{"compound": "Co2CuIn2", "space_group": "I4/mmm", "system": "-2.4% uniaxial strain parallel to [100]", "method": "PBEsol+SOC", "average DOS within approximately ±0.2 eV of the Fermi level [states/eV per atom]": 0.850, "max. atomic spin moment ms [μ_B]": 1.479, "largest single-atom μ_orb (magnitude) [μ_B]": 0.073}
{"compound": "V2OF4", "space_group": "C2/c", "method": "r²SCAN+U", "elastic stiffness constant C11 [GPa]": 234, "elastic stiffness constant C12 [GPa]": 65.0, "elastic stiffness constant C13 [GPa]": 56.0, "elastic stiffness constant C22 [GPa]": 113, "elastic stiffness constant C23 [GPa]": 63.5, "elastic stiffness constant C33 [GPa]": 112}